## In₄Mg₃Sr in #123
r²SCAN results
absolute value of the nuclear quadrupole coupling constant of indium: 48.6 MHz
highest In NQR frequency: 7.48 MHz